First-principles data

| Compound | Symmetry | Method | Result |
|---|---|---|---|
| TiV15O24 | #1 | r2SCAN+U | volume of the conventional unit cell 406.8 Å³; number of atoms in the cell 40 |
| ZnBAlS4 | #82 | PET-MAD-S 1.6+D3(BJ) (machine-learned potential) | volume of the conventional unit cell (Z = 2) 258.0 Å³ |
| TiTaWRu | P4mm | r2SCAN+rVV10 | volume of the conventional unit cell 62.41 Å³; number of formula units Z 1 |
| Cu2Ge | Pnma | DFT (PBEsol) | volume of the conventional unit cell (Z = 4) 153.8 Å³; volume per atom 12.82 Å³ |
| Cu2GeSe2S | #9 | r2SCAN+rVV10 | volume of the conventional unit cell 482.6 Å³; number of atoms in the cell 24 |
| CaPd2PGe | #107 | DFT (PBEsol) | volume of the conventional unit cell (Z = 2) 173.1 Å³ |
| α-OsP4 | - | DFT (PBEsol) | volume of the conventional unit cell 152.8 Å³; number of atoms in the cell 10; volume per atom 15.28 Å³ |
| TaNbC | #156 | PET-OMAD-S (machine-learned potential) | volume of the conventional unit cell (3 atoms) 41.14 Å³; volume per atom 13.71 Å³ |